Simulation summary

NaAg₃S₂ (Fd3̄m), point defect Cu_Ag, 1 in 12 by HSE06 hybrid DFT → calculated width of the largest electronic gap close to EF 1.793 eV, calculated energy separation between the highest filled and lowest empty states 1.793 eV